crystal, symmetry, functional, result
manganese sulphate (MnSO4), Cmcm, rVV10, cell volume V (Z = 4) 293.3 Å³
TlPa3O8, R-3m, r2SCAN+rVV10, "cell volume V (hexagonal axes, 72 atoms) 1067 Å³"
Sc2TaC2, C2/c, OFR2, cell volume V (Z = 4) 288.1 Å³; volume per atom 14.40 Å³
ScB2N3, Cm, PBE+D3(BJ), cell volume V (Z = 4) 204.1 Å³
germanium carbide (GeC), Cm, PET-OMAD-S (machine-learned potential), cell volume V (16 atoms) 197.0 Å³
Mo2Cr2C3, C2/m, GGA-PBEsol, cell volume V (Z = 2) 144.5 Å³; volume per atom 10.32 Å³
Co2NiZnN, P4/mmm, HSE, cell volume V (Z = 1) 54.32 Å³
B4 magnesium selenide, -, BLYP, cell volume V 113.0 Å³; number of formula units Z 2
Ca2As, I4/mmm, SevenNet-l3i5+D3(BJ) (machine-learned potential), cell volume V (12 atoms) 316.8 Å³; volume per atom 26.40 Å³
beta-brass (CuZn), -, GGA-PBEsol, cell volume V (Z = 1) 24.48 Å³
BaMg2Se3, Cmcm, r2SCAN+rVV10, cell volume V 616.6 Å³; number of formula units Z 4; volume per atom 25.69 Å³
cupric sulfide (CuS), R-3m, r2SCAN+D4, "cell volume V (hexagonal axes, 12 atoms) 208.3 Å³; volume per atom 17.36 Å³"